Computed values

Mg<sub>2</sub>GeO<sub>4</sub>(310) (#227) by r²SCAN -> surface energy σ 2.00 J/m²
Zr5Zn (P4/mmm), (110) surface, 4.5 Å film by r²SCAN -> surface energy σ 1.52 J/m²
ZrNb<sub>5</sub>C<sub>4</sub> (#12) by r²SCAN -> imaginary part of the interband dielectric function at 0.5 eV 57, imaginary part of the interband dielectric function at 0.75 eV 38, imaginary part of the interband dielectric function at 1 eV 31, imaginary part of the interband dielectric function at 1.25 eV 27, imaginary part of the interband dielectric function at 1.5 eV 28, imaginary part of the interband dielectric function at 2 eV 20
CsK<sub>3</sub>S<sub>2</sub> (#115) by r²SCAN -> calculated bandgap energy 2.35 eV